Computed values

H3 K5 O14 S5 (C2/m, monoclinic) / DFT (r2SCAN) / stiffness matrix element C$_{44}$ 7.5 GPa / stiffness matrix element C$_{55}$ 7.0 GPa / stiffness matrix element C$_{66}$ 12.0 GPa / stiffness matrix element C$_{15}$ 1.8 GPa / stiffness matrix element C$_{25}$ 7.1 GPa / stiffness matrix element C$_{35}$ -0.3 GPa